Calculations on F-43m BN(110) on I41/a NbO2(100) with r2SCAN+rVV10 yield a work of separation of 0.946 J/m², a shortest distance across of 1.46 Å and an interface dipole of 1.29 eV.
With r2SCAN+SOC, we obtain for ScMgHfFe [P4mm] a magnetic anisotropy constant of -0.37 MJ/m³ and a spin magnetisation of 0.14 T.
With r2SCAN+rVV10 with HSE06 band edges, we obtain for B vacancy in BPS4 [I222] a zero phonon line (electron capture at charge 0) of 2.35 eV, a relaxation energy (electron capture at charge 0) of 1.35 eV, a mean phonon energy (electron capture at charge 0) of 26 meV, a lower bound on the Huang Rhys factor (electron capture at charge 0) of 52.8, a classical barrier to nonradiative capture (electron capture at charge 0) of 0.18 eV and an emission peak if radiative (electron capture at charge 0) of 0.99 eV.
With r2SCAN meta-GGA, we obtain for InGa2N3 [Cmc21] (at 600 K) a median free path (heat carriers) of 140 nm, a median speed (heat carriers) of 3.4 km/s and a median lifetime (heat carriers) of 34 ps.
With r2SCAN+rVV10, we obtain for La3AgN [Cmcm] an elastic constant (C11) of 76.6 GPa, an elastic constant (C12) of 40.2 GPa, an elastic constant (C13) of 49.3 GPa, an elastic constant (C22) of 79.4 GPa, an elastic constant (C23) of 45.3 GPa and an elastic constant (C33) of 85.6 GPa.
With r2SCAN meta-GGA, we obtain for LaAg2Zn10 [Fmmm] a wavelength (dip in reflectance) of 660 nm and a reflectance (dip in reflectance) of 69 %.
Calculations on Rb2LuScS4 [P-3m1] with HSE06 hybrid DFT yield a computed least direct gap of 3.74 eV and a computed band gap with spin-orbit coupling of 2.92 eV.
Calculations on beta-NaFeO2-type lithium gallium diselenide with r2SCANh yield a computed least direct gap of 3.33 eV. When it is measured, the band gap is 3.34 eV (single crystal, 298 K).